r²SCAN+rVV10 gives a Sc(0001) contact to 1L-GaSe (remark: the sheet didn't stay whole) a rigid work of separation of 4.680 J m-2, a sheet-to-surface distance of 1.981 Å, a WF of the contact of 3.693 eV and a sheet-induced vacuum level shift of 1.181 eV.
r²SCAN+U+rVV10 shifted to the HSE06 gap predicts that CaMnI4 (space group C2/m) has a long-wavelength index of refraction of 2.05, an ε_∞ of 4.21, a RI at 589 nm of 2.12, a long-wavelength Δn of 0.036, a birefringence at a wavelength of 589 nm of 0.043 and an Abbe number (ν_d) of 20.
DFT (LDA) predicts that Cs3Sb2Br9 (space group P-3m1, #164) has an E_f of -1.2 eV atom⁻¹.
DFT-PBEsol gives MnFePtCo (space group Imm2) (-2.4% uniaxial strain along [100]) a V/N of 12 Å3/atom.
DFT-r2SCAN predicts that AgZn4Al (space group C2/c) has an elastic constant C46 of 2.3 GPa.
DFT-r2SCAN predicts that Mg6InGa2 (space group Immm, #71) has a real part of the dielectric constant at a wavelength of 633 nm of -21 and an imaginary part of the relative permittivity at 633 nm of 25.
DFT-r2SCAN predicts that V4GaAsN2 (space group P-6m2, #187) has a width of the photon-energy range with hyperbolic dispersion of 0.00 eV and an avg. Im ε_inter for λ from 800 to 2500 nm of 45.
Stillinger-Weber (force field) gives Cd5ZnSTe5 (space group P3m1, #156) (remark: without LO-TO splitting) a highest phonon wavenumber at q = 0 (without LO–TO splitting) of 334 cm^-1.
DFT-r2SCAN gives K3Au2 (space group P42/mnm, #136) a room-temperature resistivity of 44 μΩ cm.
r²SCAN+rVV10 predicts that the C26H20N4O18Tb2(10-1) surface (space group P-1, #2) (outermost layer H (out of CH), subsurface 2 H (out of CH2O), O, a half layer of C2H2O2, CO (out of CH2O), C (out of CH) and C2H, from the bulk band edges) (remark: 4f levels left out) has a valence band maximum below the vacuum level of 6.9 eV.
B3LYP gives Ti3SnO8 (space group C2/m, #12) (remark: without LO-TO splitting) a highest phonon wavenumber at q = 0 (without LO–TO splitting) of 945 cm^-1.
r²SCAN+rVV10 with HSE06 band edges gives BaGeF6(11-20) deposited on Ge2As2Te5(0001) a valence band lineup (BaGeF6 measured from Ge2As2Te5) of -5.88 eV and a conduction band lineup (BaGeF6 measured from Ge2As2Te5) of 2.23 eV.
DFT-r2SCAN gives KCON5 (space group P21/c) an electron DOS effective mass of 9.6 mₑ, an effective density of states for electrons at T = 300 K of 7.4e+20 per cm³, an energy offset of the second conduction band from the first of 0.00 eV, an effective mass of holes of 13 mₑ, a hole DOS mass m_dh of 16 mₑ and an effective density of states in the valence band at 300 K of 1.6e+21 per cm³.
DFT-r2SCAN predicts that H_i in Hf–Si–N–O glass (18.2 at.% Hf, 18.2 at.% Si, 18.2 at.% N and 45.5 at.% O) (mean over sites) (remark: the same calculation in HSE06 failed its lab check in oxides; a learned potential made the glass) has a transition level ε(0/+1) measured from the VBM of 2.93 eV, a transition level ε(-1/0) measured from the VBM of 1.47 eV and a transition level ε(-1/+1) measured from the VBM of 2.20 eV.
HSE06 with spin–orbit coupling predicts that YN (space group P63/mmc) has an intrinsic thermopower at 900 K with a scattering rate proportional to the density of states of 26 μV K⁻¹.
DFT-r2SCAN gives MnFeCoAl (space group F-43m, #216) a V/N of 12 Å3/atom.